First-principles data

VFe6Co (P4/mmm, No. 123) by DFT (r2SCAN) => ε′(633 nm) 1.7, imaginary part of the dielectric function at 633 nm 29
Mn2TaSi (Fm-3m, No. 225) by DFT (r2SCAN) => ε′(633 nm) 28, imaginary part of the dielectric function at 633 nm 18
YbThGe2O7 (C2, No. 5) by DFT (r2SCAN) => ε′(633 nm) 2.4, imaginary part of the dielectric function at 633 nm 1.6
Zr3Te2S4 (P3m1, No. 156) by r2SCAN+rVV10 => ε′(633 nm) 4.5, imaginary part of the dielectric function at 633 nm 6.7
Sc3NiPd (P2_1/m, No. 11) by DFT (r2SCAN) => ε′(633 nm) -1.8, imaginary part of the dielectric function at 633 nm 16
Ba3Pt4In4 (Immm, No. 71) by DFT (r2SCAN) => ε′(633 nm) 2.0, imaginary part of the dielectric function at 633 nm 15
Zr3ZnC2 (P6_3/mmc, No. 194) by DFT (r2SCAN) => ε′(633 nm) 0.94, imaginary part of the dielectric function at 633 nm 7.8
Zr3Ni (Pnma, No. 62) by DFT (r2SCAN) => ε′(633 nm) -1.5, imaginary part of the dielectric function at 633 nm 24
Y2PdGa (Amm2, No. 38) by DFT (r2SCAN) => ε′(633 nm) -2.8, imaginary part of the dielectric function at 633 nm 16
BaAu2GaGe (I-4m2, No. 119) by DFT (r2SCAN) => ε′(633 nm) -4.9, imaginary part of the dielectric function at 633 nm 14
YGaSi (I4_1md, No. 109) by DFT (r2SCAN) => ε′(633 nm) -0.89, imaginary part of the dielectric function at 633 nm 22
Sc2Pd2Al3 (C2/m, No. 12) by DFT (r2SCAN) => ε′(633 nm) -5.5, imaginary part of the dielectric function at 633 nm 15
ScMgPt6 (P4/mmm, No. 123) by DFT (r2SCAN) => ε′(633 nm) 5.1, imaginary part of the dielectric function at 633 nm 21
Zr3Zn2Ga (Cmmm, No. 65) by DFT (r2SCAN) => ε′(633 nm) 1.9, imaginary part of the dielectric function at 633 nm 18
Ti6MoGa (P-6m2, No. 187) by DFT (r2SCAN) => ε′(633 nm) -5.3, imaginary part of the dielectric function at 633 nm 25
Cu2AgZn8 (C2/m) by DFT (r2SCAN) => ε′(633 nm) -22, imaginary part of the dielectric function at 633 nm 22
SrCuAuGe2 (I-4m2) by DFT (r2SCAN) => ε′(633 nm) 4.3, imaginary part of the dielectric function at 633 nm 8.0
Ti6CP2 (C2/m, No. 12) by DFT (r2SCAN) => ε′(633 nm) 3.9, imaginary part of the dielectric function at 633 nm 21
Sc2IrSi2 (C2/m) by DFT (r2SCAN) => ε′(633 nm) 6.6, imaginary part of the dielectric function at 633 nm 16
YCuZn4 (Pmma, No. 51) by DFT (r2SCAN) => ε′(633 nm) -2.7, imaginary part of the dielectric function at 633 nm 24
Ti4HgCdN2 (P-6m2) by DFT (r2SCAN) => ε′(633 nm) 1.9, imaginary part of the dielectric function at 633 nm 21
BaAg6Sn2 (P4/mmm, No. 123) by DFT (r2SCAN) => ε′(633 nm) -6.2, imaginary part of the dielectric function at 633 nm 18
Ca4Ga3Si (Pmm2, No. 25) by DFT (r2SCAN) => ε′(633 nm) 6.6, imaginary part of the dielectric function at 633 nm 17
TiNb3In (C2/m, No. 12) by DFT (r2SCAN) => ε′(633 nm) -1.1, imaginary part of the dielectric function at 633 nm 27
BaGaSbF (P4/nmm) by r2SCAN+rVV10 => ε′(633 nm) 10, imaginary part of the dielectric function at 633 nm 8.9
NbRhIrZn (I-4m2, No. 119) by DFT (r2SCAN) => ε′(633 nm) 13, imaginary part of the dielectric function at 633 nm 28
NiCu2P (R3m, No. 160) by DFT (r2SCAN) => ε′(633 nm) 0.22, imaginary part of the dielectric function at 633 nm 17
SrCu2Ga3 (P6/mmm) by DFT (r2SCAN) => ε′(633 nm) -12, imaginary part of the dielectric function at 633 nm 15
LaAsSe (I4/mmm, No. 139) by r2SCAN+rVV10 => ε′(633 nm) 0.55, imaginary part of the dielectric function at 633 nm 3.6
Pd8Bi2Sb (Immm) by DFT (r2SCAN) => ε′(633 nm) -6.5, imaginary part of the dielectric function at 633 nm 18
CoAuSn4 (P4/mmm) by DFT (r2SCAN) => ε′(633 nm) -0.42, imaginary part of the dielectric function at 633 nm 28
Pd3PtAl3Si (R3) by DFT (r2SCAN) => ε′(633 nm) 3.5, imaginary part of the dielectric function at 633 nm 19